Crystal	Space group	Case	Method	Result
tetragonal In1 O8 P2 Y1	I-4m2, #119	-	r²SCAN with spin–orbit coupling	VB spin splitting 0.00 meV; magnitude of the conduction-band spin splitting 0.00 meV
TiNb5Co6	Immm	-	r2SCAN	3d orbital population per Ti atom (occupied states) 2.9; EF-referenced center of mass of the occupied Ti 3d partial DOS -2.05 eV; 4d orbital population per Nb atom (occupied states) 4.4; EF-referenced center of mass of the occupied Nb 4d partial DOS -2.49 eV; 3d orbital population per Co atom (occupied states) 7.7; EF-referenced center of mass of the occupied Co 3d partial DOS -2.67 eV
CaCu3Si2	C2/m	-	r2SCAN	Vzz at the Ca nucleus -0.26 ×10²¹ V/m²; EFG asymmetry (Ca) 0.15; magnitude of the Ca quadrupole coupling constant 0.260 MHz; highest Ca NQR frequency 0.056 MHz
monoclinic Cs5 I6 Tl1	C2/m, #12	-	r²SCAN+rVV10	enthalpy of formation -1.6 eV per atom
triclinic S3 Sn1	P1, #1	-	r²SCAN+rVV10	V/N 25 A^3/atom
PbFCl-type gadolinium oxychloride	-	at 300 K	r2SCAN	κ_lat (a axis) 7.3 W/m·K; lattice thermal conductivity along [010] 7.3 W/m·K; κ_lat (c axis) 1.5 W/m·K
tetragonal Hf3 Re2 Tl1	P4/mmm, #123	-	r2SCAN	ε′(633 nm) 19; optical dielectric constant (imaginary part, 633 nm) 21
epsilon-thulium(III) sulfide	-	conduction electrons	r²SCAN with spin–orbit coupling	S (300 K, doping 1e+18 cm⁻³) -682 μV/K; S (300 K, doping 1e+19 cm⁻³) -484 μV/K; S (300 K, doping 1e+20 cm⁻³) -288 μV/K; S (300 K, doping 1e+21 cm⁻³) -107 μV/K